Simulation summary

Within HSE, Hf1 Nb2 Se6 (space group #12) is found to have a calculated band gap of 0.00 eV.
The 99Ru Mössbauer spectrum of B1 Ir2 Ru1 Sc1 (space group #123) was studied in r²SCAN, where its isomer shift against Ru metal (Ru) equals -0.38 mm/s, its quadrupole coupling (Ru) equals -0.34 mm/s, its field gradient Vzz (Ru) equals -4.33 ×10²¹ V/m² and its field gradient's asymmetry (Ru) equals 0.00.
Within r2SCAN + spin-orbit coupling, lanthanum diphosphide (space group #9) (remark: The undoped crystal's own electrons and holes change the coefficient by 10 μV/K or more up to 10¹⁸ per cm³ at 600 K and up to 10¹⁹ at 900 K, and the second set's often at heavier doping and lower temperature too. Those values, of which some even have their sign reversed, hang on the gap, and on giving electrons and holes the same relaxation time. r2SCAN usually makes a gap too narrow. HSE06 gives these bands a gap of 1.02 eV) is found to have a undoped conductivity over relaxation time (600 K) of 0.0031 ×10¹⁸ per Ω m s and a undoped conductivity over relaxation time (900 K) of 0.063 ×10¹⁸ per Ω m s.
O vacancy in Sr6CaZr(BO3)6 (space group R-3) (site 18f at 0.01 0.26 0.19) was studied in HSE, where its transition level above valence band (+2/0) equals 3.97 eV, its transition level below conduction band (+2/0) equals 2.11 eV, its transition level above valence band (0/-1) equals 5.52 eV and its transition level below conduction band (0/-1) equals 0.56 eV.
A Li atom occupying a Sr lattice site in In1 O6 Rh1 Sr3 (space group #167) was studied in r2SCAN with HSE06 band edges (remark: further charges may be stable), where its unpaired electrons (charge 0) equals 1 and its unpaired electrons (charge -1) equals 0.00.
Within r2SCAN + spin-orbit coupling, Ac2 F4 Se1 (space group #166) is found to have a valence spin splitting of 0.00 meV, a valence spin splitting coefficient α of 0.00 eV Å, a conduction spin splitting of 0.00 meV and a conduction spin splitting coefficient α of 0.00 eV Å.
Within r²SCAN, B2 Co3 Zr1 (space group #191) is found to have a resistivity times mean free path along worst axis of 23.0 ×10⁻¹⁶ Ω m².
SnZnSSe (space group P3m1) (+2% biaxial strain in the (0001) plane) was studied in rev-vdW-DF2, where its calculated smallest direct gap equals 0.577 eV.
ZrNiAl (space group P63/mmc) was studied in r²SCAN, where its phonon-limited resistivity at 300 K equals 31.4 μΩ cm.
AgAuSn (space group F-43m) was studied in vdW-DF3-opt1, where its volume equals 22.1 Å³/atom.
Within r2SCAN+rVV10, monoclinic YTaO4(11-1) with a tetragonal SrS2(100) overlayer is found to have a work of separation of 1.22 J/m², a shortest distance across of 2.41 Å and an interface dipole of 0.133 eV.
Cs2Li2P2S6 (space group C2/m) was studied in r2SCAN+rVV10, where its energy above hull equals 35 meV/atom, its cohesive energy equals 3.59 eV/atom and its density equals 2.75 g/cm³.